PBEsol+DMFT run on Nb₅In (P6̄2m, hexagonal) finished: Sommerfeld coefficient γ = 23.184 mJ/(mol K²)
DFT-r2SCAN run on SrTcO3 (Pnma) finished: heat capacity Cv at 50 K = 16.5 J/(mol K), heat capacity Cv at 100 K = 45.5 J/(mol K), heat capacity Cv at 200 K = 82.5 J/(mol K), heat capacity Cv at 298 K = 99.5 J/(mol K), heat capacity Cv at 600 K = 117.0 J/(mol K), heat capacity Cv at 1000 K = 121.5 J/(mol K)
r²SCAN+rVV10 run on AgBi₄Te₇ (P3̄m1, trigonal) finished: ΔE_hull = 26 meV/atom, cohesive energy = 2.78 eV per atom, density of states at the Fermi level = 0.56 per eV per atom, Sommerfeld parameter γ from the bare DOS at EF = 15.8 mJ/(mol K²), density ρ = 7.73 g/cm^3, DFT+SOC formation energy = -0.146 eV per atom
PBEsol+DMFT run on Cr₃Al₄Ga₄ (Cm, monoclinic) finished: Sommerfeld coefficient γ = 13.79 mJ/(mol K²)
DFT-r2SCAN run on Ba2CrN3 (Cmcm) finished: ΔE_hull = 97 meV/atom, cohesive energy = 4.60 eV per atom, density of states at the Fermi level = 0.31 per eV per atom, Sommerfeld parameter γ from the bare DOS at EF = 4.44 mJ/(mol K²), density ρ = 5.49 g/cm^3
PBEsol+DMFT run on Ca₂IrRhN₂ (Pmmm, orthorhombic) finished: Sommerfeld coefficient γ = 6.996 mJ/(mol K²)
PBEsol+DMFT run on Ta₅VRhSb (Pmm2, orthorhombic) finished: Sommerfeld coefficient γ = 31.160 mJ/(mol K²)
r²SCAN, harmonic run on Ir₃Ge₇ (Im3̄m, cubic) finished: entropy of lattice vibrations at 298 K at the r2SCAN level = 324 J/(mol K), maximum Γ-point phonon frequency ω_max (r²SCAN, no non-analytic term correction) = 282 cm⁻¹, largest-magnitude imaginary frequency in the r2SCAN phonon spectrum (shown as negative, 0 if none) = 0 cm⁻¹, min ω_opt(Γ) (r2SCAN, < 0 if imaginary) = 81 cm⁻¹, mean vibrational frequency from the r²SCAN functional = 169 cm⁻¹, r2SCAN zero-point vibrational energy = 31.4 meV/atom
DFT-r2SCAN run on Ca₃Ir₂Si₃ (Cmcm, orthorhombic) finished: ΔE_hull = 71 meV/atom, cohesive energy = 5.09 eV per atom, density of states at the Fermi level = 0.48 per eV per atom, Sommerfeld parameter γ from the bare DOS at EF = 9.12 mJ/(mol K²), density ρ = 5.94 g/cm^3, DFT+SOC formation energy = -0.766 eV per atom
DFT-r2SCAN run on Mg₆Ag₂Ga (Immm, orthorhombic) finished: ΔE_hull = 55 meV/atom, cohesive energy = 2.20 eV per atom, density of states at the Fermi level = 0.31 per eV per atom, Sommerfeld parameter γ from the bare DOS at EF = 6.57 mJ/(mol K²), density ρ = 3.89 g/cm^3
PBEsol+DMFT run on Mg₂YCo₂ (I4/mmm, tetragonal) finished: Sommerfeld coefficient γ = 54.40 mJ/(mol K²)
DFT-r2SCAN run on YPd2Ga5 (Immm) finished: ΔE_hull = 67 meV/atom, cohesive energy = 3.89 eV per atom, density of states at the Fermi level = 0.28 per eV per atom, Sommerfeld parameter γ from the bare DOS at EF = 5.36 mJ/(mol K²), density ρ = 7.66 g/cm^3
DFT-r2SCAN run on CaO₃ (Aea2, orthorhombic) finished: heat capacity Cv at 50 K = 12.0 J/(mol K), heat capacity Cv at 100 K = 34.8 J/(mol K), heat capacity Cv at 200 K = 62.4 J/(mol K), heat capacity Cv at 298 K = 76.0 J/(mol K), heat capacity Cv at 600 K = 91.6 J/(mol K), heat capacity Cv at 1000 K = 96.4 J/(mol K)
r²SCAN, harmonic, at constant volume run on SrYCuS₃ (Pnma, orthorhombic) finished: Cv (r2SCAN, harmonic, T = 298 K) = 139.2 J/(mol K)
DFT-r2SCAN run on tristrontium aluminate (Sr₃Al₂O₆) (I4/mmm, tetragonal) finished: heat capacity Cv at 50 K = 26 J/(mol K), heat capacity Cv at 100 K = 86 J/(mol K), heat capacity Cv at 200 K = 170 J/(mol K), heat capacity Cv at 298 K = 213 J/(mol K), heat capacity Cv at 600 K = 256 J/(mol K), heat capacity Cv at 1000 K = 267 J/(mol K) [measured: Sr3Al2O6 (Pa-3): heat capacity = 209.15 J/(mol K) (298 K)]
r²SCAN+rVV10 run on TlCuScSe₃ (P2₁/m, monoclinic) finished: ΔE_hull = 33 meV/atom, cohesive energy = 4.14 eV per atom, density of states at the Fermi level = 0.44 per eV per atom, Sommerfeld parameter γ from the bare DOS at EF = 6.24 mJ/(mol K²), density ρ = 6.28 g/cm^3, DFT+SOC formation energy = -0.978 eV per atom